Simulation summary

| compound | space group | system | method | result |
|---|---|---|---|---|
| ScHfZrAl | Pmmm | - | r²SCAN | field gradient Vzz (Al) -0.25 ×10²¹ V/m²; field gradient's asymmetry (Al) 0.47; quadrupole coupling size (Al) 0.872 MHz; highest NQR line (Al) 0.252 MHz |
| PdPt3Se8 | R-3m | - | r2SCAN+rVV10 | electrons per atom (filled shells, Pd 4d) 8.7; band centre from the Fermi level (filled shells, Pd 4d) -4.09 eV; electrons per atom (filled shells, Pt 5d) 8.4; band centre from the Fermi level (filled shells, Pt 5d) -4.20 eV; electrons per atom (filled shells, Se 4p) 4.3; band centre from the Fermi level (filled shells, Se 4p) -3.44 eV |
| TlAgCdCl6 | P-31c | - | r2SCAN+rVV10 | field gradient Vzz (Tl) 1.86 ×10²¹ V/m²; field gradient's asymmetry (Tl) 0.00; field gradient Vzz (Ag) -1.03 ×10²¹ V/m²; field gradient's asymmetry (Ag) 0.00; field gradient Vzz (Cd) 0.72 ×10²¹ V/m²; field gradient's asymmetry (Cd) 0.00 |
| HfCoZn | Cmcm | - | r²SCAN | lowest optical phonon at the zone centre (negative if imaginary) 122.0 cm⁻¹ |
| Ba2BiAlS5 | Cmc21 | - | r²SCAN | refractive indices for light polarised (along a) 2.528; refractive indices for light polarised (along b) 2.382; refractive indices for light polarised (along c) 2.308 |
| Nb4InC2N | P-6m2 | - | r²SCAN | field gradient Vzz (N) -0.29 ×10²¹ V/m²; field gradient's asymmetry (N) 0.00; quadrupole coupling size (N) 0.144 MHz; highest NQR line (N) 0.108 MHz |
| Li4Ge3SiO10 | P1 | - | r²SCAN | electrons per atom (filled shells, O 2p) 5.1; band centre from the valence band top (filled shells, O 2p) -2.03 eV |
| Ta3W3C2N4 | P3m1 | P substitutional on N (site 3 of 4), substituted fraction x = 1/16 | r²SCAN | substitution energy 2.8 eV |